First-principles data

1. tetragonal BaSi2As2 [P4_2mc]: r2SCAN formation energy from the elements -0.7 eV/atom
2. double perovskite Ba2LiReO6 [Fm-3m]: LAK (remark: doubtful: it includes the strain energy of another functional's geometry) formation energy from the elements -2.6 eV/atom
3. Mn5Rh7Te2 [R-3m]: r2SCAN formation energy from the elements -0.4 eV/atom
4. cubic Cs2LiBiCl6 [Fm-3m]: PET-OMat-S+D3(BJ) (machine-learned potential) formation energy from the elements -1.9 eV/atom
5. alpha-SnTe: rev-vdW-DF2 formation energy from the elements -0.3 eV/atom [measured: SnTe (Fm-3m): formation enthalpy -60.7 kJ/mol, or -0.315 eV/atom (298 K)]
6. K3Na5S4 [P-43m]: r2SCAN+D4 (remark: doubtful: it includes the strain energy of another functional's geometry) formation energy from the elements -1.2 eV/atom
7. FeTe [Cmme]: r2SCAN+U+rVV10 formation energy from the elements 0.0 eV/atom
8. monoclinic Ga2B4N3P3 [Cm]: PBE+D3(BJ) (remark: doubtful: it includes the strain energy of another functional's geometry) formation energy from the elements -0.3 eV/atom
9. tetragonal SbCl3F2 [I-4]: r2SCAN+D4 formation energy from the elements -1.5 eV/atom
10. hexagonal LaCd2 [P6/mmm]: r2SCAN formation energy from the elements -0.4 eV/atom
11. cubic ScHfCo2 [Fm-3m]: r2SCAN formation energy from the elements -0.4 eV/atom
12. hexagonal Li2RhP [P6_3/mmc]: r2SCAN formation energy from the elements -0.7 eV/atom
13. Co3Pt3C [Fd-3m]: PBE formation energy from the elements 0.3 eV/atom
14. hexagonal Li2Ba3CuAs3 [P-6m2]: r2SCAN+rVV10 formation energy from the elements -1.1 eV/atom
15. tetragonal Cs2CaSnH6 [P4mm]: r2SCAN formation energy from the elements -0.2 eV/atom
16. hexagonal BaSnGe3O9 [P-6c2]: r2SCAN+rVV10 formation energy from the elements -2.1 eV/atom